DFT results

* CaAgO2 (space group Cmme): r2SCAN meta-GGA mean atoms-in-molecules (AIM) charge on Ag 0.83 e, mean atoms-in-molecules (AIM) charge on Ca 1.57 e, mean atoms-in-molecules (AIM) charge on O -1.20 e